formula  space group  case  method  remark  result  measured
SnF<sub>4</sub>  #65  -  r2SCAN+rVV10  -  m<sub>h</sub>* along a 1.4 m₀; b-axis hole effective mass 22 m₀  -
Tm<sub>3</sub>ScS<sub>6</sub>  #12  -  DFT-HSE06  4f levels left out  calculated smallest direct gap 2.84 eV  -
Pd12Au3Zn  P4/mmm  -  DFT-r2SCAN  -  magnetic moment 0.1 μ_B/atom  -
(11-20) RbMgSbBr<sub>6</sub> surface  #149  7.1 Å thick film  SOGGA  -  conduction band minimum below the vacuum level 3.6 eV  -
Ga<sub>4</sub>AsP<sub>3</sub>  #215  -  DFT-r2SCAN  -  B/G 1.51; longitudinal speed of sound 5.94 km/s; transverse acoustic velocity 3.52 km/s; v<sub>m</sub> 3.90 km/s; Debye temperature (Θ<sub>D</sub>) 422 K; κ<sub>L</sub>,min 0.95 W m-1 K-1  -
Na<sub>3</sub>Sr<sub>2</sub>MoO<sub>6</sub>  #12  -  r2SCAN+U  -  energy above the hull (EAH) 43 meV/atom; ρ 4.26 g/cm^3  -
Li<sub>2</sub>CoCrS<sub>4</sub>  #12  -  DFT-r2SCAN  -  Co 3d PDOS per atom integrated over occupied states 7.6; centroid of the occupied Co 3d PDOS (E<sub>VBM</sub> = 0) -1.49 eV; Cr 3d PDOS per atom integrated over occupied states 4.7; centroid of the occupied Cr 3d PDOS (E<sub>VBM</sub> = 0) -2.08 eV; S 3p PDOS per atom integrated over occupied states 4.8; centroid of the occupied S 3p PDOS (E<sub>VBM</sub> = 0) -3.03 eV  -
VCuSn<sub>4</sub>  #124  -  DFT-r2SCAN  -  plasma energy ħω_p 3.40 eV; root-mean-square Fermi velocity 4.08 ×10⁵ m/s; bulk resistivity × electron mean free path 21.1 ×10⁻¹⁶ Ω m²; min. plasma freq. 3.23 eV; maximum Drude plasma frequency 3.71 eV; resistivity scaling figure of merit ρλ for the best axis 17.2 ×10⁻¹⁶ Ω m²  -
Zr<sub>2</sub>Si<sub>2</sub>TeSe  #99  -  PET-MAD-S 1.6 (machine-learned potential)  -  lowest zone-center optical phonon frequency (negative if imaginary) 84.94 1/cm  -
Pd<sub>7</sub>Ge  #225  -  DFT-r2SCAN  -  Bader partial charge averaged over Pd sites -0.07 e; Bader partial charge averaged over Ge sites 0.49 e  -
β-Ga<sub>2</sub>O<sub>3</sub>  -  C-on-O substitution next to a Ti-on-Ga substitution  PBE0  -  (+3/+1) charge transition level above the VBM 2.37 eV; (+1/-1) charge transition level above the VBM 3.62 eV  -
LaZn<sub>5</sub>–SiGe(100) interface  -  -  DFT-r2SCAN  -  interfacial energy γ 0.50 J m-2  -
PbUO<sub>4</sub>  #57  Pb monovacancy  r2SCAN with HSE06 band edges  further charges may be stable  unpaired-electron count n<sub>unp</sub> at a net charge of +2 2; unpaired-electron count n<sub>unp</sub> at a net charge of 0 0.00; unpaired-electron count n<sub>unp</sub> at a net charge of -2 0.00  -
K<sub>3</sub>Ba<sub>6</sub>SbP<sub>2</sub>O<sub>3</sub>  #12  -  DFT-HSE06  -  average distance from the P site to its 12 nearest neighbors 3.708 angstrom  -
(10-10) FrKI<sub>2</sub> surface  #166  9.0 Å thick film  DFT-PBEsol  -  surface energy γ 0.2 J m-2  -
SrZrO3  Pnma  -  QSGW  -  calculated band gap E<sub>g</sub> 7.1 eV  -
IrTaO4  I41md  -  DFT-r2SCAN  signs depend on the cell's orientation  electronic contribution to the Pockels coefficient r<sub>33</sub> 0.92 pm/V; electronic contribution to the Pockels coefficient r<sub>51</sub> 2.24 pm/V; electronic contribution to the Pockels coefficient r<sub>13</sub> 2.27 pm/V  -
C<sub>19</sub>H<sub>12</sub>BrN  #2  -  DFT-HSE06  -  calculated smallest direct gap 3.39 eV; calculated E<sub>gap</sub> with SO coupling 3.37 eV  -
Cu<sub>2</sub>MgSiSe<sub>2</sub>S<sub>2</sub>  #5  -  DFT-HSE06  -  calculated band gap E<sub>g</sub> 2.5 eV  -
SrAg<sub>2</sub>Zn<sub>2</sub>  #139  -  DFT-r2SCAN  -  absorption cross section per unit volume of a small sphere in water from 400 to 700 nm 24 μm²/μm³; absorption cross section per unit volume of a small sphere in water from 700 to 1350 nm 3.3 μm²/μm³  -
BaF2  P63/mmc  -  DFT-HSE06  -  optical permittivity ε<sub>opt</sub> 2.51; refractive index (RI) 1.58; Δn 0.046; reflectance in the transparent region below the gap 0.051; clamped-ion polarisability 4.02 Å³ per formula unit  BaF2 (Fm-3m): electronic permittivity 2.09, refractive index 1.47 (at 800 nm)
vacancy-ordered double perovskite Rb<sub>2</sub>TeCl<sub>6</sub>  #225  -  r2SCAN + SOC  -  valence-band spin-splitting energy 0.00 meV; spin-splitting parameter α of the valence band 0.00 eV Å; spin-splitting energy ΔE (CB) 0.00 meV; CB spin-splitting coefficient α 0.00 eV Å  -
Ca<sub>2</sub>HgAsP  #36  -  r2SCAN + SOC  -  valence-band spin-splitting energy 0.00 meV; spin-splitting parameter α of the valence band 0.24 eV Å; spin-splitting energy ΔE (CB) 0.00 meV; CB spin-splitting coefficient α 0.16 eV Å  -
BaPdPtSb<sub>2</sub>  #139  -  DFT-r2SCAN  -  electron–phonon mass-enhancement parameter λ 0.44; percentage of the electron-phonon coupling constant λ from the three lowest branches 23 %; superconducting T<sub>c</sub> 0.35 K; superconducting critical temperature T<sub>c</sub> (anisotropic calculation) 0.40 K; McMillan superconducting critical temperature 0.41 K; T<sub>c</sub>^AD 0.41 K  -
KC<sub>6</sub>O<sub>3</sub>NH<sub>2</sub>Cl<sub>2</sub>  #2  -  r2SCAN+rVV10  -  bulk modulus 12 GPa  -
C18H20N4O8  P-1  -  DFT-HSE06  -  calculated band gap E<sub>g</sub> 3.2 eV  -
Ba<sub>2</sub>GdMoO<sub>6</sub>  #12  -  r2SCAN+U  -  linear pressure coefficient of E<sub>g</sub> -10.7 meV/GPa; calculated band-gap deformation potential dE_g/d ln V 1.48 eV; calculated dE_g^dir/d ln V 0.78 eV; log-log slope of magnetic moment versus volume 0.07; B 139 GPa  -
BaSiF<sub>6</sub>  #225  -  DFT-r2SCAN  -  conduction-band effective mass 0.64 m₀  -
stannite Cu<sub>2</sub>MgSnSe<sub>4</sub>  -  -  DFT-r2SCAN  without LO-TO splitting  ω<sub>max</sub>(Γ) 296 1/cm  -
Ga<sub>2</sub>SiSe  #122  native Se interstitial  r2SCAN with HSE06 band edges  further charges may be stable  (0/-2) charge transition level above the VBM 1.51 eV; (0/-2) charge transition level below the CBM 0.24 eV  -
Fe2OF2  C2/c  -  r2SCAN+U  -  bulk modulus 113 GPa  -
K3ZnF6  P-1  +3% biaxial strain in the (001) plane  SOGGA  doubtful: a missing or small moment may come from starting with too little spin, or none  mean density of states in a window of roughly ±0.2 eV centred on E<sub>F</sub> 1.010 states/eV per atom  -